compound	symmetry	functional	plasma frequency along the a axis [eV]	Drude plasma frequency for E ∥ b [eV]	c-axis plasma frequency [eV]	ωp (maximum over directions) [eV]
monoclinic strontium hafnium tantalum oxide (Sr₂HfTaO₆)	P2₁/c	r2SCAN+rVV10	3.44	3.46	3.57	3.57
ScTe	Fm-3m	r2SCAN+rVV10	5.19	5.19	5.19	5.19